According to r2SCAN+rVV10, MoPt₄Se₁₀ in C2/m, #12 has a formation energy of -0.4 eV per atom.
According to DFT-r2SCAN, Al₁₂Re in Im3̄, #204 has a formation energy of -0.1 eV per atom.
At the DFT-r2SCAN level, Sb₅Se₄Ta₃₁ in P4, #75 shows a formation energy of -0.2 eV per atom.
At the vdW-DF3-opt2 level, MgCu2-type lanthanum dialuminide shows a formation energy of -0.5 eV per atom. As measured, it has a formation enthalpy of -36 kcal/mol (298 K).